DFT results

Zr2N2O (I4/mmm) / PBEsol / unit cell volume (Z = 2): 175.6 Å³
Sn5Si2Ge3 (No. 160) / PET-OMat-S (machine-learned potential) / unit cell volume (hexagonal axes): 879.6 Å³ / number of formula units Z: 3 / volume per atom: 29.32 Å³